First-principles data

crystal & space group & method & result \\
\hline
ferberite (FeWO4) & - & CHGNet 0.3.0 (machine-learned potential) & conventional cell volume (12 atoms) 142.4 Å³ \\
rutile RuO2 & - & DFT (r2SCAN) & conventional cell volume 62.94 Å³; number of formula units Z 2 \\
NiCu3Ga4Al4 & P-43m, no. 215 & DFT (PBEsol) & conventional cell volume 184.0 Å³; number of atoms in the cell 12 \\
TiAl4 & I4/m & DFT (r2SCAN) & conventional cell volume (10 atoms) 158.7 Å³ \\
Al2PSb & Cm & DFT (LDA) & conventional cell volume 152.3 Å³; number of formula units Z 2; volume per atom 19.04 Å³ \\
BaTaO2 & C2/m, no. 12 & OFR2 & conventional cell volume 114.4 Å³; number of atoms in the cell 8; volume per atom 14.30 Å³ \\
VPd2Ni2 & C2/m, no. 12 & hybrid DFT (HSE06) & conventional cell volume 126.7 Å³; number of atoms in the cell 10 \\
ZrCrRu2 & P4/mmm, no. 123 & DFT (PBE) & conventional cell volume 62.23 Å³; number of formula units Z 1 \\
TiCl2 & R-3m, no. 166 & HSE06+D3 & conventional cell volume (hexagonal axes, Z = 3) 195.1 Å³ \\
YFe4Ge2 & Pnnm, no. 58 & DFT (r2SCAN) & conventional cell volume (14 atoms) 211.0 Å³; volume per atom 15.07 Å³ \\
CuHgH2F8 & P-1, no. 2 & r2SCAN+rVV10 & conventional cell volume 134.5 Å³; number of formula units Z 1 \\
Sc2MgCdGa2O8 & Pm & MACE-MPA-0 (machine-learned potential) & conventional cell volume 170.6 Å³; number of atoms in the cell 14; volume per atom 12.18 Å³ \\
InScZnO4 & R3m, no. 160 & SevenNet-0 (machine-learned potential) & conventional cell volume (hexagonal axes) 274.4 Å³; number of atoms in the cell 21 \\
AgLaPt2Al2 & P-3m1 & SevenNet-l3i5 (machine-learned potential) & conventional cell volume 118.5 Å³; number of formula units Z 1 \\
BaScF5 & Immm, no. 71 & DFT (r2SCAN) & conventional cell volume (14 atoms) 271.9 Å³ \\
CsNaWS4 & P21/m, no. 11 & r2SCAN+rVV10 & conventional cell volume 402.1 Å³; number of atoms in the cell 14; volume per atom 28.72 Å³ \\
Ti2TaPd3Ge3 & Amm2, no. 38 & DFT (r2SCAN) & conventional cell volume 280.8 Å³; number of atoms in the cell 18 \\
AgH4WNTe4 & I-4 & rev-vdW-DF2 & conventional cell volume (Z = 2) 471.7 Å³ \\
Nb4Co5Ni3 & Pm, no. 6 & SevenNet-0 (machine-learned potential) & conventional cell volume 154.2 Å³; number of atoms in the cell 12 \\
Ta4Nb5Rh & P4/mmm, no. 123 & DFT (r2SCAN) & conventional cell volume (10 atoms) 175.7 Å³; volume per atom 17.57 Å³ \\
SrPtGe3 & I4mm & PET-OMat-S (machine-learned potential) & conventional cell volume (10 atoms) 211.5 Å³ \\
Ta5S8 & C2/m, no. 12 & rev-vdW-DF2 & conventional cell volume (26 atoms) 465.6 Å³ \\
Ag2ZnIn2S5 & Cm, no. 8 & DFT (r2SCAN) & conventional cell volume (20 atoms) 469.4 Å³ \\
Mo2BC & Cmcm, no. 63 & vdW-DF2 & conventional cell volume 176.2 Å³; number of atoms in the cell 16; volume per atom 11.01 Å³ \\
InGaAlP3 & P3m1, no. 156 & PW91 & conventional cell volume (Z = 1) 136.2 Å³ \\
SiC & P21 & DFT (LDA) & conventional cell volume (12 atoms) 123.0 Å³; volume per atom 10.25 Å³ \\
Fe3CoB4 & Imm2, no. 44 & MACE-MPA-0 (machine-learned potential) & conventional cell volume (Z = 2) 124.3 Å³; volume per atom 7.770 Å³ \\
NbAsP & P4/nmm, no. 129 & PET-OMat-S (machine-learned potential) & conventional cell volume 97.58 Å³; number of formula units Z 2 \\
ZrTe2 & P63mc, no. 186 & r2SCAN+D4 & conventional cell volume (6 atoms) 193.1 Å³ \\
Sr2Ca2Mg2P2BiSb & Cm, no. 8 & optB88-vdW & conventional cell volume 589.2 Å³; number of formula units Z 2; volume per atom 29.46 Å³ \\
As3TeS2 & P-3m1 & r2SCAN+D3(BJ) & conventional cell volume (Z = 2) 273.7 Å³ \\
Rb2LiAs7 & R3, no. 146 & HSEsol & conventional cell volume (hexagonal axes) 972.6 Å³; number of formula units Z 3; volume per atom 32.42 Å³ \\